crystal, space group, theory, remark, result
CrNbCN, #123, PET-OMat-S (machine-learned potential), -, unit cell volume 41.79 Å³; number of atoms in the cell 4
YCBr, C2/m, PBE+D3(BJ), -, unit cell volume (12 atoms) 252.3 Å³; volume per atom 21.03 Å³
Kr, #194, r2SCAN+D3(BJ), -, unit cell volume (2 atoms) 92.67 Å³
Ta2V3C2N3, #187, r2SCAN+D3(BJ), -, unit cell volume 96.43 Å³; number of formula units Z 1
Pt3Ni, P4/mmm, EAM (force field), -, unit cell volume 55.40 Å³; number of atoms in the cell 4; volume per atom 13.85 Å³
Rb2NaTcF6, #139, r²SCAN, -, unit cell volume 312.0 Å³; number of formula units Z 2
As2TeSe2, #5, rev-vdW-DF2, -, unit cell volume 543.6 Å³; number of formula units Z 4
SnO2, #14, GGA-PBEsol, -, unit cell volume 667.8 Å³; number of formula units Z 16
IrPt3Ag4As, #38, r2SCAN+rVV10, -, unit cell volume 291.8 Å³; number of formula units Z 2
Nb6Ni6C, #227, GGA-PBE, -, unit cell volume 1418 Å³; number of atoms in the cell 104; volume per atom 13.63 Å³
NaBiW2Se8, C2/m, GGA-PBEsol, -, unit cell volume 1214 Å³; number of atoms in the cell 48
CaLaMn4Ge4, #123, HSE03, doubtful, unit cell volume 205.0 Å³; number of formula units Z 1; volume per atom 20.50 Å³
NaPuO2, #15, r²SCAN, -, unit cell volume 477.4 Å³; number of atoms in the cell 32
PbY2O4, #227, r²SCAN, -, unit cell volume (Z = 8) 941.9 Å³
fcc Ni, -, r²SCAN, -, unit cell volume 42.03 Å³; number of atoms in the cell 4
CrSnO2, R-3m, r²SCAN, -, unit cell volume (hexagonal axes) 159.0 Å³; number of formula units Z 3
RbTlGe2Te3, #198, r2SCAN+rVV10, -, unit cell volume (28 atoms) 951.7 Å³
NaFe2Cl8, #12, r2SCAN+U+rVV10, -, unit cell volume 624.8 Å³; number of formula units Z 2
MoNb2W3, #123, PET-MAD-S 1.6 (machine-learned potential), -, unit cell volume 99.62 Å³; number of atoms in the cell 6
CoCu, #65, GGA-PBEsol, -, unit cell volume (Z = 8) 173.6 Å³
Li5Si3B5O16, #81, r²SCAN, -, unit cell volume 254.9 Å³; number of atoms in the cell 29
Sc6InGaN8, #5, r²SCAN, -, unit cell volume 364.8 Å³; number of formula units Z 2
Fe2Rh5Ge, P4/mmm, r²SCAN, -, unit cell volume 107.8 Å³; number of formula units Z 1; volume per atom 13.48 Å³
BaSrIn4Bi4, P-3m1, PET-OMat-S (machine-learned potential), -, unit cell volume 386.3 Å³; number of atoms in the cell 10